Calculated properties

DFT-r2SCAN predicts that hexagonal Mg3Ni2IrIn3 (P-62m, #189) has a bare Drude plasma energy of 4.55 eV, a minimum unscreened plasma energy over polarizations of 4.31 eV, a lowest-energy plasmon of 13.38 eV, a Q_LSP (−ε′/ε″) at 633 nm of 0.26, a solar absorptance of an opaque sample of 38 % and a VLT (10 nm film) of 28 %.
DFT-r2SCAN gives cubic Ni2Zn3Si (Fd-3m, #227) a bare Drude plasma energy of 4.94 eV, a lowest-energy plasmon of 16.86 eV, a solar absorptance of an opaque sample of 40 %, a VLT (10 nm film) of 17 % and a mean ε2 over 800–2500 nm (interband only, no Drude term) of 19.
DFT-r2SCAN predicts that orthorhombic LaNi3Ir2 (Cmmm, #65) has a bare Drude plasma energy of 4.02 eV, a minimum unscreened plasma energy over polarizations of 3.58 eV, a lowest-energy plasmon of 13.43 eV, a Q_LSP (−ε′/ε″) at 633 nm of 0.30, a solar absorptance of an opaque sample of 33 % and a VLT (10 nm film) of 17 %.
DFT-r2SCAN predicts that tetragonal CaZn12 (I4/mmm, #139) has a bare Drude plasma energy of 6.17 eV, a minimum unscreened plasma energy over polarizations of 5.38 eV, a lowest-energy plasmon of 11.65 eV, a Q_LSP (−ε′/ε″) at 633 nm of 0.50, a solar absorptance of an opaque sample of 24 % and a VLT (10 nm film) of 12 %.
DFT-r2SCAN predicts that rhombohedral Ca3Pt8Sb (R3m, #160) has a bare Drude plasma energy of 3.14 eV, a minimum unscreened plasma energy over polarizations of 2.52 eV, a lowest-energy plasmon of 12.09 eV, a Q_LSP (−ε′/ε″) at 633 nm of 0.01, a solar absorptance of an opaque sample of 40 % and a VLT (10 nm film) of 22 %.
DFT-r2SCAN predicts that tetragonal TiPd4In3 (P4/mmm, #123) has a bare Drude plasma energy of 4.42 eV, a minimum unscreened plasma energy over polarizations of 3.86 eV, a lowest-energy plasmon of 12.07 eV, a solar absorptance of an opaque sample of 42 %, a VLT (10 nm film) of 19 % and a spectral extent of optical hyperbolicity of 0.00 eV.
DFT-r2SCAN predicts that tetragonal Y2CuAg (P4/mmm, #123) has a bare Drude plasma energy of 5.12 eV, a lowest-energy plasmon of 11.75 eV, a Q_LSP (−ε′/ε″) at 633 nm of 0.53, a solar absorptance of an opaque sample of 39 %, a VLT (10 nm film) of 51 % and a spectral extent of optical hyperbolicity of 0.00 eV.
DFT-r2SCAN predicts that monoclinic Zr2ZnP (P21/m, #11) has a bare Drude plasma energy of 3.48 eV, a minimum unscreened plasma energy over polarizations of 2.23 eV, a lowest-energy plasmon of 17.62 eV, a solar absorptance of an opaque sample of 49 %, a VLT (10 nm film) of 28 % and a spectral extent of optical hyperbolicity of 0.00 eV.
r2SCAN+rVV10 gives In4GeS3 (Pmmn) a bare Drude plasma energy of 3.65 eV, a minimum unscreened plasma energy over polarizations of 2.48 eV, a lowest-energy plasmon of 14.47 eV, a solar absorptance of an opaque sample of 61 %, a VLT (10 nm film) of 42 % and a spectral extent of optical hyperbolicity of 0.06 eV.
DFT-r2SCAN predicts that orthorhombic MoPt2Ge3 (Pmc21, #26) has a bare Drude plasma energy of 3.40 eV, a minimum unscreened plasma energy over polarizations of 2.47 eV, a lowest-energy plasmon of 19.88 eV, a solar absorptance of an opaque sample of 51 %, a VLT (10 nm film) of 22 % and a spectral extent of optical hyperbolicity of 0.00 eV.
DFT-r2SCAN predicts that orthorhombic Sr2Pd3Sb2As (Immm, #71) has a bare Drude plasma energy of 3.52 eV, a minimum unscreened plasma energy over polarizations of 3.17 eV, a lowest-energy plasmon of 12.84 eV, a solar absorptance of an opaque sample of 54 %, a VLT (10 nm film) of 40 % and a spectral extent of optical hyperbolicity of 0.00 eV.
DFT-r2SCAN predicts that orthorhombic ScCu5Au6 (Cmmm, #65) has a bare Drude plasma energy of 5.78 eV, a minimum unscreened plasma energy over polarizations of 5.32 eV, a Q_LSP (−ε′/ε″) at 633 nm of 0.49, a solar absorptance of an opaque sample of 30 %, a VLT (10 nm film) of 29 % and a spectral extent of optical hyperbolicity of 0.00 eV.
DFT-r2SCAN predicts that hexagonal YScZn2Sn2 (P63/mmc, #194) has a bare Drude plasma energy of 2.26 eV, a minimum unscreened plasma energy over polarizations of 1.77 eV, a lowest-energy plasmon of 13.83 eV, a solar absorptance of an opaque sample of 45 %, a VLT (10 nm film) of 20 % and a spectral extent of optical hyperbolicity of 0.00 eV.
DFT-r2SCAN predicts that tetragonal Ti2RuPd (P4/mmm, #123) has a bare Drude plasma energy of 4.95 eV, a minimum unscreened plasma energy over polarizations of 4.76 eV, a lowest-energy plasmon of 11.17 eV, a solar absorptance of an opaque sample of 43 %, a VLT (10 nm film) of 27 % and a spectral extent of optical hyperbolicity of 0.00 eV.
DFT-r2SCAN predicts that MgGa12Al6 (R-3m) has a bare Drude plasma energy of 6.01 eV, a minimum unscreened plasma energy over polarizations of 4.60 eV, a lowest-energy plasmon of 14.07 eV, a Q_LSP (−ε′/ε″) at 633 nm of 1.5, a solar absorptance of an opaque sample of 14 % and a VLT (10 nm film) of 11 %.
DFT-r2SCAN predicts that Ba2Ga3Si (P-6m2) has a bare Drude plasma energy of 3.21 eV, a minimum unscreened plasma energy over polarizations of 1.20 eV, a lowest-energy plasmon of 11.04 eV, a solar absorptance of an opaque sample of 56 %, a VLT (10 nm film) of 34 % and a spectral extent of optical hyperbolicity of 0.00 eV.
DFT-r2SCAN predicts that tetragonal Ca2IrAgC (P4/mmm, #123) has a bare Drude plasma energy of 4.72 eV, a minimum unscreened plasma energy over polarizations of 2.45 eV, a lowest-energy plasmon of 7.67 eV, a Q_LSP (−ε′/ε″) at 633 nm of 0.13, a solar absorptance of an opaque sample of 45 % and a VLT (10 nm film) of 45 %.
DFT-r2SCAN gives monoclinic Y2Au2Zn3 (C2/m, #12) a bare Drude plasma energy of 4.18 eV, a minimum unscreened plasma energy over polarizations of 3.32 eV, a lowest-energy plasmon of 12.90 eV, a Q_LSP (−ε′/ε″) at 633 nm of 0.70, a solar absorptance of an opaque sample of 34 % and a VLT (10 nm film) of 33 %.
DFT-r2SCAN gives tetragonal MgZr2Pt (P4mm, #99) a bare Drude plasma energy of 4.27 eV, a minimum unscreened plasma energy over polarizations of 3.36 eV, a lowest-energy plasmon of 14.32 eV, a Q_LSP (−ε′/ε″) at 633 nm of 0.19, a solar absorptance of an opaque sample of 39 % and a VLT (10 nm film) of 20 %.
DFT-r2SCAN predicts that SrAg2Sn2 (P4/nmm) has a bare Drude plasma energy of 5.30 eV, a minimum unscreened plasma energy over polarizations of 4.67 eV, a lowest-energy plasmon of 11.54 eV, a Q_LSP (−ε′/ε″) at 633 nm of 0.87, a solar absorptance of an opaque sample of 36 % and a VLT (10 nm film) of 53 %.
DFT-r2SCAN gives hexagonal Hf2Al3C4 (P63/mmc, #194) a bare Drude plasma energy of 3.98 eV, a minimum unscreened plasma energy over polarizations of 0.73 eV, a lowest-energy plasmon of 1.44 eV, an interband absorption onset energy of 1.66 eV, a transparency window width above the plasmon energy of 0.22 eV and a solar absorptance of an opaque sample of 58 %.
r2SCAN+rVV10 gives AgOs2O2Br6 (Cm) a bare Drude plasma energy of 2.90 eV, a minimum unscreened plasma energy over polarizations of 0.65 eV, a lowest-energy plasmon of 3.64 eV, a transparency window width above the plasmon energy of 0.00 eV and a solar absorptance of an opaque sample of 66 %.
DFT-r2SCAN predicts that tetragonal Ba2Ir2Ga5 (P4/mmm, #123) has a bare Drude plasma energy of 2.71 eV, a minimum unscreened plasma energy over polarizations of 1.64 eV, a lowest-energy plasmon of 0.83 eV, a transparency window width above the plasmon energy of 0.00 eV, a solar absorptance of an opaque sample of 61 % and a VLT (10 nm film) of 34 %.
DFT-r2SCAN predicts that tetragonal MgCu2As2 (I4/mmm, #139) has a bare Drude plasma energy of 5.53 eV, a minimum unscreened plasma energy over polarizations of 4.69 eV, a lowest-energy plasmon of 16.33 eV, a Q_LSP (−ε′/ε″) at 633 nm of 0.73, a solar absorptance of an opaque sample of 40 % and a VLT (10 nm film) of 43 %.